Computed values

alpha-germanium monoselenide [Pnma, no. 62] | r2SCAN+rVV10 | theoretical density: 5.32 g cm⁻³ | energy relative to competing phases: 29 meV atom⁻¹ | energy of cohesion: 3.59 eV per atom [lab value: density 5.52 g/cm³ (orthorhombic), cohesive energy 642 kJ/mol (heats of formation)]
Nb3Te2 [I4/mmm, no. 139] | rev-vdW-DF2 | theoretical density: 7.91 g cm⁻³ | energy relative to competing phases: -9 meV atom⁻¹ | D(EF): 0.53 per eV per atom
Sb3O4F [P2/c, no. 13] | DFT (r2SCAN) | theoretical density: 5.64 g cm⁻³
CaAsO2Cl [P21/m] | DFT (r2SCAN) | theoretical density: 3.384 g cm⁻³ | mean nearest-neighbour (NN) spacing: 2.095 Å | a-axis length: 6.488 Å | lattice parameter b: 4.017 Å | unit-cell parameter c: 7.104 Å | lattice parameter β (conventional cell): 104.7 degrees